According to r2SCAN meta-GGA, ScCuSi (Cmcm) has a ρ of 4.80 g/cm3, an energy relative to competing phases of 224 meV per atom, an E_coh of 4.67 eV atom⁻¹ and a total density of states (TDOS) at EF of 0.37 per eV per atom. When ScCuSi (TiNiSi type, Pnma) is measured, the density is 4.81 g/cm³ (X-ray density, X-ray diffraction). At the r2SCAN meta-GGA level, Rb2UZrO6 (P4/mmm, #123) shows a ρ of 6.49 g/cm3 and an E_coh of 6.01 eV atom⁻¹. At the DFT (PBE) level, L12 YIn3 shows a ρ of 7.15 g/cm3, an energy relative to competing phases of -76 meV per atom, an E_coh of 3.21 eV atom⁻¹ and a total density of states (TDOS) at EF of 0.58 per eV per atom. According to r2SCAN meta-GGA, TaPt2 (I4/mmm, #139) has a ρ of 19.57 g/cm3, an E_coh of 7.25 eV atom⁻¹ and a total density of states (TDOS) at EF of 0.379 per eV per atom. According to r²SCAN+U, MnTaO3F (Pc, #7) has a ρ of 6.90 g/cm3 and an energy relative to competing phases of 34 meV per atom. At the r²SCAN+rVV10 level, SnBr2 (Pnma, #62) shows a ρ of 4.37 g/cm3 and an E_coh of 2.91 eV atom⁻¹. In the lab, SnBr2 (Pnma) shows a density of 4.92 g/cm³ and a cohesive energy of 2.71 eV per atom (heats of formation). At the r²SCAN+U level, CrNbVO6 (Pc, #7) shows a ρ of 5.10 g/cm3 and an energy relative to competing phases of 5 meV per atom. According to r2SCAN meta-GGA, Ca2La3N3H4 (R-3m) has a ρ of 4.70 g/cm3, an energy relative to competing phases of 135 meV per atom, an E_coh of 4.27 eV atom⁻¹ and a total density of states (TDOS) at EF of 0.21 per eV per atom. According to DFT (PBE), Sr4Sn2BiSbP4 (I4mm) has a ρ of 4.884 g/cm3, an average distance from each atom to its closest neighbor of 2.693 Å, a unit-cell parameter a of 6.266 Å, a length of lattice vector c of 18.05 Å, an average Bi nearest-neighbor distance of 2.574 Å and an average Sb nearest-neighbor distance of 2.482 Å. According to r2SCAN meta-GGA, LiScS2 (I4_1/amd, #141) has a ρ of 2.71 g/cm3, an energy relative to competing phases of 26 meV per atom and an E_coh of 4.88 eV atom⁻¹. At the r2SCAN meta-GGA level, LiRhPdGe (Pnma) shows a ρ of 9.18 g/cm3, an energy relative to competing phases of 3 meV per atom, an E_coh of 4.37 eV atom⁻¹ and a total density of states (TDOS) at EF of 0.29 per eV per atom. At the r2SCAN meta-GGA level, NaSi2O4(OH) (Pc) shows a ρ of 2.33 g/cm3 and an E_coh of 5.51 eV atom⁻¹.